First-principles data

With HSE, we obtain for Si$_{0.51}$La$_{0.41}$Al$_{0.08}$O$_{1.528}$N$_{0.151}$ glass (remark: a learned potential made the glass) a calculated band gap (tail states included) of 4.597 eV.